Formula & Space group & Method & Remark & Result \\
\hline
Ti$_{4}$C$_{2}$BiS & P-6m2 & r2SCAN & - & formation energy from the elements -1.01 eV atom⁻¹ \\
SrGa$_{3}$Al$_{4}$ & P4/mmm & r2SCAN & - & elastic tensor component C$_{11}$ 110 GPa; elastic tensor component C$_{12}$ 33.6 GPa; elastic tensor component C$_{13}$ 42.1 GPa; elastic tensor component C$_{33}$ 128 GPa; elastic tensor component C$_{44}$ 54.5 GPa; elastic tensor component C$_{66}$ 37.6 GPa \\
amorphous C60H40 at 1.812 g/cm³ & - & r2SCAN+rVV10 & a learned potential made the glass & harmonic specific heat at 500 K 1.66 J/g·K; harmonic specific heat at 600 K 1.91 J/g·K \\
Ca$_{4}$MnNb$_{3}$N$_{8}$ & R-3m & r2SCAN + SOC & - & Mn orbital moment for magnetization along the b axis -0.010 μ_B; Nb orbital moment for magnetization along the b axis -0.003 μ_B; orbital contribution to the Mn magnetic moment with spins oriented along [1 0.50 0.06] -0.009 μ_B; orbital contribution to the Nb magnetic moment with spins oriented along [1 0.50 0.06] -0.003 μ_B \\